| Formula | Space group | System | Method | Remark | Result | experimental value |
|---|---|---|---|---|---|---|
| Hf2ZrNiIr2Al3 | No. 38 | - | r²SCAN | - | iridium 5d occupation number per atom 8.0; centroid of the occupied Ir 5d PDOS (E_F = 0) -3.36 eV; aluminum 3p occupation number per atom 2.4; centroid of the occupied Al 3p PDOS (E_F = 0) -3.29 eV | - |
| Cs2Ag2Cl5 | No. 123 | - | r²SCAN+rVV10 | - | plasma energy ħω_p 2.31 eV; root mean square (RMS) electron velocity on the Fermi surface 6.15 ×10⁵ m/s; resistivity–mean free path product (ρλ) 57.7 ×10⁻¹⁶ Ω m²; ħω_p,min 0.13 eV; ħω_p (max) 2.83 eV; best-axis ρλ 38.5 ×10⁻¹⁶ Ω m² | - |
| VFe2 | I4/mmm | - | TM | doubtful | magnetic moment 1.09 μB per atom | - |
| Ba3Ac2UAs6 | C2/m | - | r²SCAN+SOC | - | electronic band gap at the r2SCAN+SOC level 0.54 eV | - |
| Au2B | No. 194 | - | HSE | - | lowest zone-center optical phonon frequency (negative if imaginary) 40.97 cm⁻¹ | - |
| BaLaAsO | Pmc21 | - | r²SCAN+rVV10 | - | m_e* 0.39 mₑ | - |
| ZnZrNb2O8 | No. 3 | F_O, reduced coordinates (0.28, 0.8, 0.81), position 2e | r²SCAN with HSE06 band edges | - | donor level (+1/0) above E_v 4.15 eV; acceptor level (0/-1) above E_v 4.20 eV | - |
| Ag3In2AlO6 | No. 12 | - | r²SCAN | - | V/N 13.4 Å³ per atom | - |
| Rb2CuVO4 | No. 12 | - | r²SCAN | - | V/N 19.2 Å³ per atom | - |
| TlCuZrTeS2 | No. 63 | - | r²SCAN+rVV10 | - | EFG tensor eigenvalue V_zz for Tl 8.06 ×10²¹ V/m²; η_Q(Tl) 0.85; EFG tensor eigenvalue V_zz for Cu 1.85 ×10²¹ V/m²; η_Q(Cu) 0.25; modulus of the copper nuclear quadrupole coupling e²Qq/h 9.84 MHz; Cu NQR frequency ν_NQR (highest line) 4.97 MHz | - |
| Ba3CrO6 | No. 36 | - | r²SCAN, for its lowest face | - | surface energy 0.25 J/m²; E_vac − E_VBM for this surface 3.84 eV | - |
| K3Ca(PO4)2 | No. 12 | - | r²SCAN | - | magnetization 0.056 T | - |
| Sc4Au3In | R-3m | - | r²SCAN | - | heat of formation -0.77 eV/atom | - |
| ZrGeO4 | No. 88 | - | r²SCAN | - | shortest Ge–O bond length 1.77 Å; shortest Zr–O bond length 2.14 Å | - |
| Mg14CrSn | No. 38 | - | r²SCAN | - | shortest Mg–Cr bond length 3.08 Å; Mg–Mg nearest-neighbor distance 3.10 Å; shortest Mg–Sn bond length 3.11 Å | - |
| WOF4 | No. 79 | F_i | r²SCAN+rVV10 with HSE06 band edges | - | unpaired electron count at charge +2 1; unpaired electron count at charge +1 0.00; unpaired electron count at charge 0 1; unpaired electron count at charge -1 0.00 | - |
| SiTe | No. 164 | - | HSE | - | theoretical energy band gap 0.00 eV | SiTe (amorphous): optical gap 1.24 eV (mobility edge to mobility edge transition, pump-probe reflectivity) |
| CaOsSi | No. 129 | - | r²SCAN | - | EFG tensor eigenvalue V_zz for Ca -1.87 ×10²¹ V/m²; η_Q(Ca) 0.00; modulus of the calcium nuclear quadrupole coupling e²Qq/h 1.85 MHz; Ca NQR frequency ν_NQR (highest line) 0.396 MHz; EFG tensor eigenvalue V_zz for Si 1.13 ×10²¹ V/m²; η_Q(Si) 0.00 | - |
| cubic gallium nitride (100) grown on rhombohedral copper indium oxide (01-12) | - | - | r²SCAN+rVV10 | - | work of separation (WoS) 3.42 J/m²; shortest film–substrate distance 1.82 Å; interface dipole 3.66 eV | - |
| MgHg5SeTe5 | P3m1 | - | DFT-LDA | - | heat of formation -0.25 eV/atom | - |
| DyAuGe | No. 186 | - | r²SCAN | - | bulk elastic modulus 104 GPa | - |
| Y2ZnO4 | No. 12 | Li_Zn, defect formation energy minimized over growth conditions | r²SCAN with HSE06 band edges | - | E_form (E_F at midgap) -0.38 eV | - |
| CaZrF6 | No. 67 | - | r²SCAN | - | theoretical energy band gap 7.10 eV | - |
| Sr3Pt2 | No. 148 | - | r²SCAN | - | bulk elastic modulus 38 GPa | - |
| NaVO2F2 | P21 | electrons | HSE06+SOC | - | thermoelectric power at 300 K and a carrier density of 1e+18 cm⁻³ -766 μV K⁻¹; thermoelectric power at 300 K and a carrier density of 1e+19 cm⁻³ -568 μV K⁻¹; thermoelectric power at 300 K and a carrier density of 1e+20 cm⁻³ -370 μV K⁻¹; thermoelectric power at 300 K and a carrier density of 1e+21 cm⁻³ -173 μV K⁻¹ | - |
| Al2RuPd | Fm-3m | on the lattice of Hf2RuPd | optB88-vdW | - | lowest zone-center optical phonon frequency (negative if imaginary) 71.93 cm⁻¹ | - |
| Cd5ZnSSe5 | No. 146 | biaxial ε_∥ = +1%, (0001) plane | HSE | - | theoretical minimum direct band gap 1.740 eV; E(ε) − E(0) 1.570 meV per atom; half-trace of the in-plane stress tensor (compression negative) 0.913 GPa | - |
| As2TeSe2 | No. 12 | - | r²SCAN+rVV10 shifted to the HSE06 gap | - | RI (long-wavelength limit) 4.24; high-frequency relative permittivity 18.0; 589 nm refractive index 5.37; Δn (long-wavelength limit) 0.540; birefringence at 589 nm 1.515; direct absorption onset at α = 1 μm⁻¹ 1.16 eV | - |
| InSbO4 | No. 14 | Ni_In | r²SCAN with HSE06 band edges | - | unpaired electron count at charge +1 0.00; unpaired electron count at charge 0 1; unpaired electron count at charge -1 2 | - |
| CaAgP | No. 62 | temp. 300 K | r²SCAN | - | κ_ph 1.7 W m-1 K-1; lattice thermal conductivity without isotope scattering 1.7 W m-1 K-1; κ_lat (grain size 100 nm) 1.3 W m-1 K-1; lattice thermal diffusivity α_L 0.89 mm²/s; isochoric heat capacity Cv 1.95 MJ/(m³ K); heat-capacity-weighted anharmonic phonon linewidth as a percentage of frequency 2.9 | - |
| BaCa2SeO6 | No. 148 | biaxial ε_∥ = -1%, (0001) plane | GGA-PBEsol | - | lowest zone-center optical phonon frequency (negative if imaginary) 96.34 cm⁻¹; mean clamped-ion dielectric constant 3.905; static refractive index n(0) averaged over directions 1.976; Δn (n_e − n_o) -0.015 | - |
| TiIr | Cmcm | - | r²SCAN | - | mean imaginary part of the interband dielectric function from 800 to 2500 nm 33 | - |